{"compound": "F3 K1 O1 Te1", "space_group": "No. 86", "method": "r2SCAN meta-GGA", "bulk modulus [GPa]": 25}
{"compound": "beta-Ca2SiO4", "system": "interstitial Ca (Ca_i)", "method": "r2SCAN with HSE06 band edges", "emission width at 300 K (hole capture at charge 0) [eV]": 0.98}